Computed values

CsNa4Ag3F12 (Im-3) | r2SCAN | EFG asymmetry parameter η at the Ag site: 0.03 | EFG V_zz (F): 13.8 ×10²¹ V/m² | EFG asymmetry parameter η at the F site: 0.10
Ba2AuO2F (R-3m) | PBEsol | m_e*: 0.73 m_e
TiV₂C₂ (#71) | r2SCAN | calculated E_g: 0.00 eV
VAs2 (P6422) | PET-OMat-S (machine-learned potential) | lowest optical phonon frequency at Γ (imaginary shown as negative): 15.14 cm-1
SiSnBi (Cm) | SevenNet-l3i5 (machine-learned potential) | compression modulus: 37 GPa
GaAs, complex of a tellurium-for-arsenic substitution and a nitrogen-for-arsenic substitution | r2SCAN | energy of the lowest-lying structure found with net charge +1 and pair distance 5.67 Å, referenced to the closest pair: 0.02 eV
LiLa₂FeO₆ (#148) | HSE06+D3 | calculated E_g: 2.79 eV
KCoOsP₂ (#119) | r2SCAN | EFG V_zz (K): -1.39 ×10²¹ V/m² | EFG asymmetry parameter η at the K site: 0.00 | absolute value of the nuclear quadrupole coupling constant of potassium: 2.03 MHz | maximum potassium nuclear quadrupole resonance (NQR) frequency: 1.02 MHz | EFG asymmetry parameter η at the Co site: 0.00
AgIn2PSe2 (I-4m2), -0.5% biaxial strain in the (001) plane | HSE06 | volume per atom: 27.3 Å³/atom
LaGe₅ (#71) | PBEsol | compression modulus: 77 GPa
Ba₂CoZnO₂S₂ (#156), (0001) biaxial strain, ε = +3.6% | HSE06 | net magnetic moment μ: 0.38 μB/atom
Ti2Ni12P7 (P-6) | r2SCAN | absorptive part of the interband relative permittivity at 3 eV: 14 | absorptive part of the interband relative permittivity at 5 eV: 7.5